Calculations on Rb2NaBO3 [C2] with r2SCAN meta-GGA yield an electron effective mass along the b axis of 0.48 m_e, an electron effective mass m* along a direction tilted 19° from the reciprocal axis a* of 0.49 m_e and an electron mass 19° off the c-axis of 0.52 m_e.
Calculations on monostrontium ruthenate (SrRuO<sub>3</sub>) [P6<sub>3</sub>mc, no. 186] with HSE06 hybrid DFT yield a theoretical E<sub>g</sub>^dir of 1.63 eV.